DFT results

Cr₂MnTe₆ (space group C2/m) | r²SCAN+rVV10 (remark: metallic, and in good metals electrons carry most of the heat) | bulk modulus divided by modulus of rigidity 2.32 | longitudinal speed of sound 2.96 km s⁻¹ | sound velocity v_T (shear mode) 1.55 km s⁻¹ | average sound velocity 1.73 km s⁻¹ | characteristic Debye temperature Θ 174 K | minimum lattice thermal conductivity 0.38 W/(m·K)
FrTiBr3 (space group C2/m) | r²SCAN+U+rVV10 | bulk modulus divided by modulus of rigidity 2.07 | longitudinal speed of sound 2.41 km s⁻¹ | sound velocity v_T (shear mode) 1.31 km s⁻¹ | average sound velocity 1.46 km s⁻¹ | characteristic Debye temperature Θ 136 K | minimum lattice thermal conductivity 0.27 W/(m·K)
Ag₂Al₇Ca₂Sr (space group R3̄m) | r2SCAN (remark: metallic, and in good metals electrons carry most of the heat) | bulk modulus divided by modulus of rigidity 1.46 | longitudinal speed of sound 5.81 km s⁻¹ | sound velocity v_T (shear mode) 3.48 km s⁻¹ | average sound velocity 3.85 km s⁻¹ | characteristic Debye temperature Θ 417 K | minimum lattice thermal conductivity 0.94 W/(m·K)
Cr₈MoV₂ (space group C2/m) | r2SCAN (remark: metallic, and in good metals electrons carry most of the heat) | bulk modulus divided by modulus of rigidity 1.23 | longitudinal speed of sound 5.95 km s⁻¹ | sound velocity v_T (shear mode) 3.72 km s⁻¹ | average sound velocity 4.10 km s⁻¹ | characteristic Debye temperature Θ 516 K | minimum lattice thermal conductivity 1.3 W/(m·K)
PrNi2Ge2 (space group I4/mmm) | r2SCAN (remark: metallic, and in good metals electrons carry most of the heat) | bulk modulus divided by modulus of rigidity 2.25 | longitudinal speed of sound 4.91 km s⁻¹ | sound velocity v_T (shear mode) 2.60 km s⁻¹ | average sound velocity 2.90 km s⁻¹ | characteristic Debye temperature Θ 337 K | minimum lattice thermal conductivity 0.85 W/(m·K)
Nb₆S₈Zn (space group P3̄) | r2SCAN (remark: metallic, and in good metals electrons carry most of the heat) | bulk modulus divided by modulus of rigidity 1.52 | longitudinal speed of sound 5.73 km s⁻¹ | sound velocity v_T (shear mode) 3.39 km s⁻¹ | average sound velocity 3.76 km s⁻¹ | characteristic Debye temperature Θ 426 K | minimum lattice thermal conductivity 1.0 W/(m·K)
BaPd₆Sb₄ (space group P6̄m2) | r2SCAN (remark: metallic, and in good metals electrons carry most of the heat) | bulk modulus divided by modulus of rigidity 3.49 | longitudinal speed of sound 4.00 km s⁻¹ | sound velocity v_T (shear mode) 1.82 km s⁻¹ | average sound velocity 2.05 km s⁻¹ | characteristic Debye temperature Θ 224 K | minimum lattice thermal conductivity 0.57 W/(m·K)
zinc thioaluminate (ZnAl₂S₄) (space group I4̄2m) | r2SCAN | bulk modulus divided by modulus of rigidity 1.70 | longitudinal speed of sound 5.79 km s⁻¹ | sound velocity v_T (shear mode) 3.33 km s⁻¹ | average sound velocity 3.69 km s⁻¹ | characteristic Debye temperature Θ 401 K | minimum lattice thermal conductivity 0.92 W/(m·K)
CaCl2·2H2O (space group Pbcn) | r²SCAN+rVV10 | bulk modulus divided by modulus of rigidity 2.12 | longitudinal speed of sound 3.88 km s⁻¹ | sound velocity v_T (shear mode) 2.09 km s⁻¹ | average sound velocity 2.33 km s⁻¹ | characteristic Debye temperature Θ 287 K | minimum lattice thermal conductivity 0.77 W/(m·K)
OsAl2 (space group I4/mmm) | r2SCAN | bulk modulus divided by modulus of rigidity 1.31 | longitudinal speed of sound 6.51 km s⁻¹ | sound velocity v_T (shear mode) 4.01 km s⁻¹ | average sound velocity 4.42 km s⁻¹ | characteristic Debye temperature Θ 549 K | minimum lattice thermal conductivity 1.4 W/(m·K)
CaAuIn (space group P-62m) | r2SCAN (remark: metallic, and in good metals electrons carry most of the heat) | bulk modulus divided by modulus of rigidity 2.75 | longitudinal speed of sound 3.38 km s⁻¹ | sound velocity v_T (shear mode) 1.68 km s⁻¹ | average sound velocity 1.88 km s⁻¹ | characteristic Debye temperature Θ 195 K | minimum lattice thermal conductivity 0.45 W/(m·K)
GaZr (space group Cmcm) | r2SCAN (remark: metallic, and in good metals electrons carry most of the heat) | bulk modulus divided by modulus of rigidity 1.56 | longitudinal speed of sound 5.72 km s⁻¹ | sound velocity v_T (shear mode) 3.36 km s⁻¹ | average sound velocity 3.73 km s⁻¹ | characteristic Debye temperature Θ 414 K | minimum lattice thermal conductivity 0.96 W/(m·K)
AgCuMg₃PtY₃ (space group P6̄) | r2SCAN (remark: metallic, and in good metals electrons carry most of the heat) | bulk modulus divided by modulus of rigidity 2.98 | longitudinal speed of sound 4.08 km s⁻¹ | sound velocity v_T (shear mode) 1.96 km s⁻¹ | average sound velocity 2.21 km s⁻¹ | characteristic Debye temperature Θ 234 K | minimum lattice thermal conductivity 0.57 W/(m·K)
Al₂AuNi₃Zr₂ (space group P3m1) | r2SCAN (remark: metallic, and in good metals electrons carry most of the heat) | bulk modulus divided by modulus of rigidity 2.10 | longitudinal speed of sound 5.63 km s⁻¹ | sound velocity v_T (shear mode) 3.04 km s⁻¹ | average sound velocity 3.39 km s⁻¹ | characteristic Debye temperature Θ 406 K | minimum lattice thermal conductivity 1.1 W/(m·K)
LaPt4Ga6 (space group P-6m2) | r2SCAN (remark: metallic, and in good metals electrons carry most of the heat) | bulk modulus divided by modulus of rigidity 3.32 | longitudinal speed of sound 4.14 km s⁻¹ | sound velocity v_T (shear mode) 1.92 km s⁻¹ | average sound velocity 2.16 km s⁻¹ | characteristic Debye temperature Θ 249 K | minimum lattice thermal conductivity 0.66 W/(m·K)
CrO₆PtSn (space group P4₂nm) | r2SCAN | bulk modulus divided by modulus of rigidity 2.44 | longitudinal speed of sound 6.83 km s⁻¹ | sound velocity v_T (shear mode) 3.52 km s⁻¹ | average sound velocity 3.94 km s⁻¹ | characteristic Debye temperature Θ 530 K | minimum lattice thermal conductivity 1.6 W/(m·K)
MnO₅V₂ (space group Cmcm) | r²SCAN+U | bulk modulus divided by modulus of rigidity 2.55 | longitudinal speed of sound 7.67 km s⁻¹ | sound velocity v_T (shear mode) 3.90 km s⁻¹ | average sound velocity 4.37 km s⁻¹ | characteristic Debye temperature Θ 577 K | minimum lattice thermal conductivity 1.7 W/(m·K)
ScTe₂Y (space group P3̄m1) | r²SCAN+rVV10 (remark: metallic, and in good metals electrons carry most of the heat) | bulk modulus divided by modulus of rigidity 1.88 | longitudinal speed of sound 4.42 km s⁻¹ | sound velocity v_T (shear mode) 2.47 km s⁻¹ | average sound velocity 2.75 km s⁻¹ | characteristic Debye temperature Θ 272 K | minimum lattice thermal conductivity 0.57 W/(m·K)
Ba₂IrMnO₆ (space group Fm3̄m) | r²SCAN+U | bulk modulus divided by modulus of rigidity 1.99 | longitudinal speed of sound 5.40 km s⁻¹ | sound velocity v_T (shear mode) 2.96 km s⁻¹ | average sound velocity 3.30 km s⁻¹ | characteristic Debye temperature Θ 412 K | minimum lattice thermal conductivity 1.1 W/(m·K)
CuRu₂Sc₄Sn (space group R3̄m) | r2SCAN (remark: metallic, and in good metals electrons carry most of the heat) | bulk modulus divided by modulus of rigidity 3.16 | longitudinal speed of sound 5.10 km s⁻¹ | sound velocity v_T (shear mode) 2.41 km s⁻¹ | average sound velocity 2.71 km s⁻¹ | characteristic Debye temperature Θ 309 K | minimum lattice thermal conductivity 0.81 W/(m·K)
TiMnPtAl (space group F-43m) | r2SCAN | bulk modulus divided by modulus of rigidity 1.71 | longitudinal speed of sound 6.10 km s⁻¹ | sound velocity v_T (shear mode) 3.50 km s⁻¹ | average sound velocity 3.88 km s⁻¹ | characteristic Debye temperature Θ 485 K | minimum lattice thermal conductivity 1.3 W/(m·K)
Ga₅H₁₅Rb₈ (space group Fd3̄) | r2SCAN | bulk modulus divided by modulus of rigidity 1.42 | longitudinal speed of sound 2.89 km s⁻¹ | sound velocity v_T (shear mode) 1.74 km s⁻¹ | average sound velocity 1.92 km s⁻¹ | characteristic Debye temperature Θ 209 K | minimum lattice thermal conductivity 0.47 W/(m·K)
Cu₂InSe₄Zn (space group I4̄2m) | r2SCAN (remark: metallic, and in good metals electrons carry most of the heat) | bulk modulus divided by modulus of rigidity 3.05 | longitudinal speed of sound 4.08 km s⁻¹ | sound velocity v_T (shear mode) 1.95 km s⁻¹ | average sound velocity 2.19 km s⁻¹ | characteristic Debye temperature Θ 230 K | minimum lattice thermal conductivity 0.55 W/(m·K)
CaGe₄Pd₄Sc₂ (space group Immm) | r2SCAN (remark: metallic, and in good metals electrons carry most of the heat) | bulk modulus divided by modulus of rigidity 1.91 | longitudinal speed of sound 5.34 km s⁻¹ | sound velocity v_T (shear mode) 2.97 km s⁻¹ | average sound velocity 3.30 km s⁻¹ | characteristic Debye temperature Θ 378 K | minimum lattice thermal conductivity 0.93 W/(m·K)